## Ba$_{2}$NH (space group R$\bar{3}$m), +1% biaxial strain in the (0001) plane
PBEsol results
strain perpendicular to the (0001) plane: -0.747 %

## W8B2C7 (space group R-3m)
r2SCAN results
elastic shear modulus: 286.7 GPa
Young's modulus (Y): 691 GPa

## Au$_{3}$SbS$_{3}$ (space group R3c)
HSE06 results
computed band-gap energy: 2.00 eV

## BaSrDyNbO6 (space group F-43m)
HSE06 results
remark: 4f levels left out
computed direct gap E$_{g}$^dir: 4.55 eV

## Cs3Sc4S8 (space group R-3m)
r2SCAN results
volume: 27.0 Å3/atom

## GdPdZnGa$_{3}$ (space group Cmcm)
r2SCAN+rVV10 results
B$_{0}$: 97 GPa

## Ba$_{4}$Pd$_{3}$Si$_{5}$ (space group Pmm2)
r2SCAN results
net magnetic moment μ: 0.03 μB/atom

## cubic Cs$_{2}$AgCrCl$_{6}$
r2SCAN+rVV10 results
max. atomic moment: 2.75 Bohr magnetons
spontaneous magnetization: 0.00 T
energy of the lowest non-ferromagnetic order relative to the ferromagnetic state: -4 meV per magnetic atom

## A15 V$_{3}$Sn
LDA results
density of states N(E) averaged over approximately E$_{F}$ ± 0.2 eV: 1.461 states/eV per atom

## BeMoO4 (space group I-4)
PBEsol results
softest optical mode frequency at q = 0 (negative if unstable): 20.81 cm^-1

## ScGe$_{2}$SbTe$_{5}$ (space group P3m1), +1.5% biaxial strain in the (0001) plane
GLLB-SC results
harmonic average of the effective mass of holes over crystal directions: 0.137 m_e

## B$_{2}$NAs (space group P$\bar{4}$m2)
PBEsol results
softest optical mode frequency at q = 0 (negative if unstable): 305.9 cm^-1

## B2 KBr
r2SCAN results
theoretical density: 3.14 g/cm³
cohesive energy E$_{c}$: 3.03 eV per atom
lab value: KBr (NaCl structure, Fm-3m): cohesive energy 3.12 eV per atom; KBr (cubic, Fm-3m): density 2.75 g/cm³ (specific gravity)

## Rb$_{2}$KInH$_{6}$ (space group Fm$\bar{3}$m)
r2SCAN results
theoretical density: 3.04 g/cm³
energy relative to the most stable decomposition products: 28 meV/atom
cohesive energy E$_{c}$: 2.05 eV per atom

## LiInAu$_{2}$B$_{4}$C$_{4}$ (space group P$\bar{3}$m1), 1 + 1 superlattice
rVV10 results
volume: 11.8 Å3/atom

## YRu$_{2}$SiC (space group Cmcm), wavelength: 633, thickness: 10
PBEsol results
b* color value (+ yellow, − blue): 3
metric chroma (C*): 3
integrated solar absorptance A$_{sol}$ of an optically flat surface: 46 %
visible light transmittance of a film 10 nm thick: 24 %
energy width of the hyperbolic regime: 0.00 eV
reflectance difference between polarizations at 633 nm: 16 points

## ordered Mg$_{0.25}$Zn$_{0.75}$Te (space group P$\bar{4}$3m)
PBE results
remark: doubtful
static dielectric constant ε$_{0}$: 11.1

## LiBe2 (space group Fd-3m)
r2SCAN results
theoretical density: 1.35 g/cm³
cohesive energy E$_{c}$: 2.94 eV per atom
total DOS at the Fermi energy: 0.26 per eV per atom

## LiIn(CO$_{3}$)$_{2}$ (space group R$\bar{3}$)
HSE06 results
net magnetic moment μ: 0.00 μB/atom

## ZrGeSb (space group P4/nmm)
r2SCAN results
theoretical density: 7.46 g/cm³
cohesive energy E$_{c}$: 4.69 eV per atom
total DOS at the Fermi energy: 0.318 per eV per atom

## BeZnS2 (space group P-4m2), +1% uniaxial strain along [100]
PBEsol results
unit-cell edge length c: 5.125 Å
theoretical density: 3.459 g/cm³
average distance from each atom to its closest neighbor: 2.170 Å
smallest first-neighbour distance of beryllium: 2.126 Å
maximum first-shell Be–neighbour separation r$_{max}$: 2.134 Å
average Poisson strain: -0.260 %

## WReO6 (space group Fm-3m)
PBEsol, at 300 K with vibrations results
vibrationally corrected PBEsol equilibrium volume at 300 K: 13.48 Å3/atom

## Sr$_{4}$Ti$_{3}$O$_{10}$ (space group I4/mmm)
r2SCAN results
computed direct gap E$_{g}$^dir: 2.60 eV

## LuC$_{2}$ (space group I4/mmm), on the lattice of YC2
PBEsol results
average distance from each atom to its closest neighbor: 1.681 Å
average nearest-neighbor distance at the 10-coordinate Lu site: 2.600 Å

## B2 SrCd
PBEsol results
ω$_{log}$: 7.5 meV
λ$_{ep}$⟨(ħω)²⟩: 29 meV²

## ordered Hf$_{0.5}$Zr$_{0.5}$TiN (space group Amm2)
PET-OMAD-S (machine-learned potential) results
shear modulus (VRH average): 121.8 GPa
Young's modulus (Voigt–Reuss–Hill average): 300.3 GPa
Poisson's ratio ν$_{H}$ in the Hill approximation: 0.233
aggregate compressional wave velocity V$_{P}$: 6.632 km/s
speed of sound (shear waves, polycrystal): 3.911 km/s
elastic-constant Debye temperature T$_{D}$: 539.5 K

## Rh
PBEsol results
Poisson's ratio ν$_{H}$ in the Hill approximation: 0.254
aggregate compressional wave velocity V$_{P}$: 6.466 km/s
speed of sound (shear waves, polycrystal): 3.716 km/s
elastic-constant Debye temperature T$_{D}$: 516.0 K
lab value: Poisson's ratio 0.26 (fcc), longitudinal speed of sound 6190 m/s (fcc, 293 K), transverse speed of sound 3465 m/s (polycrystal, 293 K), Debye temperature 480 K (0 K)

## Cs$_{4}$PdGa$_{5}$ (space group I4mm)
r2SCAN results
average C$_{abs}$/V of a small sphere in water (λ = 700–1350 nm): 4.4 μm² per μm³
average C$_{abs}$/V of a small sphere in water (λ = 400–700 nm): 20.3 μm² per μm³

## β-Mg$_{2}$Si, +3% uniaxial strain along [001]
HSE06 results
computed band-gap energy: 0.51 eV
lab value: unstrained Mg2Si (cubic, Fm-3m): band gap 0.77 eV

## Cu$_{2}$SiS$_{3}$ (space group Cmc2$_{1}$)
HSE06 results
E$_{f}$: -0.58 eV per atom

## ScNi$_{2}$Ga (space group Fm$\bar{3}$m)
r2SCAN results
density of states N(E) averaged over approximately E$_{F}$ ± 0.2 eV: 0.575 states/eV per atom
mean Fermi velocity ⟨v$_{F}$⟩: 4.910 10⁵ m/s

## CuAu-ordered GaAlAs2 (space group P-4m2)
rev-vdW-DF2 results
volume: 23.3 Å3/atom